Calculated properties

Tl₂PbGeSe₄ [I-42m, No. 121] / r2SCAN / unit cell volume 471.0 Å³ / number of formula units Z 2 / volume per atom 29.44 Å³
K2Pb2PSb [P3m1] / MACE-MPA-0 (machine-learned potential) / unit cell volume 217.1 Å³ / number of atoms in the cell 6 / volume per atom 36.19 Å³